Simulation summary

Compound, Space group, Theory, Result
Mn3Cu3K2O12, P2, r2SCAN+U, volume of the conventional unit cell 275.0 Å³; number of formula units Z 1; volume per atom 13.75 Å³
HgCuLiSiS4, I-4, PET-MAD-S 1.6 (machine-learned potential), volume of the conventional unit cell (Z = 2) 317.8 Å³
Mg2NaCsP2, P4mm, r2SCAN, volume of the conventional unit cell 163.2 Å³; number of formula units Z 1
lithium hexafluorostannate, P-31m, PBE, volume of the conventional unit cell 101.6 Å³; number of formula units Z 1
NiKO2, I-42d, r2SCAN+U, volume of the conventional unit cell (Z = 4) 237.3 Å³
Pb5Se2Te3, Immm, CHGNet 0.3.0 (machine-learned potential), volume of the conventional unit cell 667.1 Å³; number of formula units Z 2
SnCaS2, P4/nmm, PET-OMAD-S (machine-learned potential), volume of the conventional unit cell 185.4 Å³; number of atoms in the cell 8; volume per atom 23.18 Å³
TiAl6Zn4MgO16, R-3m, r2SCAN, volume of the conventional unit cell (hexagonal axes) 817.3 Å³; number of formula units Z 3
PrPt2, Fd-3m, HSE06, volume of the conventional unit cell 469.2 Å³; number of atoms in the cell 24; volume per atom 19.55 Å³
ordered HgSe0.5S0.5, P-4m2, LDA, volume of the conventional unit cell 105.3 Å³; number of atoms in the cell 4; volume per atom 26.31 Å³
ordered Mg0.625Zn0.375O, Pm, SevenNet-0 (machine-learned potential), volume of the conventional unit cell (16 atoms) 197.4 Å³
LiAlC, P63mc, r2SCAN+rVV10, volume of the conventional unit cell 58.62 Å³; number of atoms in the cell 6; volume per atom 9.770 Å³
ScYAs2, P4/mmm, r2SCAN, volume of the conventional unit cell (Z = 1) 91.00 Å³
CrVH, P4/nmm, PBE, volume of the conventional unit cell 55.20 Å³; number of formula units Z 2; volume per atom 9.200 Å³
Hf2Mn3Ni, R-3m, PBEsol, "volume of the conventional unit cell (hexagonal axes, Z = 3) 240.8 Å³"
BTe, P-3m1, PET-OMat-S+D3(BJ) (machine-learned potential), volume of the conventional unit cell (Z = 2) 80.72 Å³; volume per atom 20.18 Å³
Al2Ag2La, I4/mmm, r2SCAN, volume of the conventional unit cell 214.7 Å³; number of formula units Z 2
WAl2O6, P42/mnm, PBE, volume of the conventional unit cell 178.2 Å³; number of atoms in the cell 18
Zn3Hg2S5, Imm2, PBEsol, volume of the conventional unit cell 428.4 Å³; number of formula units Z 2; volume per atom 21.42 Å³
MnP-type iridium monosilicide, Pnma, SG4, volume of the conventional unit cell (Z = 4) 111.4 Å³
HP-bismuth oxide, -, r2SCAN+rVV10, volume of the conventional unit cell 309.8 Å³; number of atoms in the cell 20
AcCa2NaS4, P2/m, r2SCAN+rVV10, volume of the conventional unit cell (8 atoms) 198.3 Å³
GaZnTiHf, I-4m2, r2SCAN+SOC, volume of the conventional unit cell 132.6 Å³; number of formula units Z 2
NbSiC2, P3m1, PET-OMAD-S (machine-learned potential), volume of the conventional unit cell 146.2 Å³; number of atoms in the cell 12